Calculated properties

Sc3Co6Ga5 (Pmmn, orthorhombic) by DFT (PBE) => unit cell volume (Z = 2) 401.2 Å³, volume per atom 14.33 Å³
SrMgIn4Pd2 (Immm, orthorhombic) by DFT (PBEsol) => unit cell volume 360.7 Å³, number of atoms in the cell 16
Sr32O31 (P2/m, monoclinic) by r2SCAN meta-GGA => unit cell volume (Z = 1) 1106 Å³, volume per atom 17.56 Å³
PdAs (P63/mmc) by DFT (PBEsol) => unit cell volume (Z = 2) 68.24 Å³, volume per atom 17.06 Å³
AlIn2N2P (I-4m2) by revTPSS => unit cell volume (12 atoms) 196.0 Å³, volume per atom 16.33 Å³
Nb2MoSe (P4mm, tetragonal) by r2SCAN meta-GGA => unit cell volume (Z = 2) 148.8 Å³
CaPtO3 (Cmcm, orthorhombic) by BEEF-vdW => unit cell volume 239.4 Å³, number of atoms in the cell 20
Ba2ZrTiO6 (Pmm2) by rigid-ion Morse (force field) (remark: doubtful) => unit cell volume 138.5 Å³, number of formula units Z 1
Ga12TeS5Se6 (P31m, trigonal) by PBE+D3(BJ) => unit cell volume (24 atoms) 571.8 Å³
scheelite-type yttrium arsenate by MACE-MPA-0 (machine-learned potential) => unit cell volume 293.0 Å³, number of formula units Z 4, volume per atom 12.21 Å³
ordered Zn0.25Cd0.75Sb2 (P1, triclinic) by r2SCAN meta-GGA => unit cell volume (12 atoms) 416.8 Å³
Cu2FeSe3 (P-6m2, hexagonal) by MACE-MPA-0 (machine-learned potential) (remark: not the ground state) => unit cell volume 246.3 Å³, number of formula units Z 2